Computed values

C16H13N3O2 (space group P-1, No. 2) by DFT-HSE06 → calculated band gap 2.80 eV
Ti2CrIr5 (space group Pbam, No. 55) by DFT-r2SCAN → minimum chromium–iridium bond distance d_min 2.64 Å, minimum titanium–iridium bond distance d_min 2.66 Å